Simulation summary

crystal, space group, case, functional, result, lab value
Ti3NiPd3As4, Pm, -, DFT (r2SCAN), energy above the hull (EAH) 12 meV atom⁻¹; E_coh per atom 4.60 eV per atom; density of states at the Fermi level 0.17 per eV per atom; γ_bare 4.4 mJ/(mol K²); density ρ 7.68 g/cm³, -
Ti6Al2C, -, "(111) film, about 14 Å thick (on the ordered crystal's own axes), with In for the outermost Al", PBEsol+DMFT, electronic specific heat coefficient Cel/T 36.207 mJ/(mol K²), -
Ta-Ni compound TaNi₈, I4/mmm, -, DFT (r2SCAN), energy above the hull (EAH) 24 meV atom⁻¹; E_coh per atom 5.15 eV per atom; density of states at the Fermi level 1.07 per eV per atom; γ_bare 22.77 mJ/(mol K²); density ρ 10.76 g/cm³; spin-orbit-corrected formation energy per atom -0.130 eV per atom, -
Ba-Au-In compound Ba₆Au₂In, Immm, -, DFT (r2SCAN), energy above the hull (EAH) 15 meV atom⁻¹; E_coh per atom 2.89 eV per atom; density of states at the Fermi level 0.74 per eV per atom; γ_bare 15.75 mJ/(mol K²); density ρ 5.76 g/cm³; spin-orbit-corrected formation energy per atom -0.510 eV per atom, -
barium gold antimonide (BaAuSb₂), Cmcm, -, r²SCAN+rVV10, energy above the hull (EAH) 54 meV atom⁻¹; E_coh per atom 3.65 eV per atom; density of states at the Fermi level 0.34 per eV per atom; γ_bare 3.16 mJ/(mol K²); density ρ 8.06 g/cm³; spin-orbit-corrected formation energy per atom -0.747 eV per atom, -
Ag₃AsO₄, C2/c, -, DFT (r2SCAN), entropy of lattice vibrations at 50 K 42.4 J/(mol K); entropy of lattice vibrations at 100 K 98.4 J/(mol K); entropy of lattice vibrations at 200 K 182.4 J/(mol K); entropy of lattice vibrations at 298 K 243.2 J/(mol K); entropy of lattice vibrations at 600 K 366.4 J/(mol K); entropy of lattice vibrations at 1000 K 464.8 J/(mol K), Ag3AsO4 (P-43n): standard entropy = 275.8 J/(mol K) (298 K)
Mg-Co-Al compound MgCo₃Al₂, P4/mmm, -, DFT (r2SCAN), energy above the hull (EAH) 111 meV atom⁻¹; E_coh per atom 4.09 eV per atom; density of states at the Fermi level 0.32 per eV per atom; γ_bare 4.50 mJ/(mol K²); density ρ 5.87 g/cm³, -
BaMnB₂O₅, P2₁/c, -, r²SCAN+U, "constant-volume heat capacity (Cv, 50 K) 29.7 J/(mol K); constant-volume heat capacity (Cv, 100 K) 72.0 J/(mol K); constant-volume heat capacity (Cv, 200 K) 118.8 J/(mol K); constant-volume heat capacity (Cv, 298 K) 146.7 J/(mol K); constant-volume heat capacity (Cv, 600 K) 190.8 J/(mol K); constant-volume heat capacity (Cv, 1000 K) 209.7 J/(mol K)", -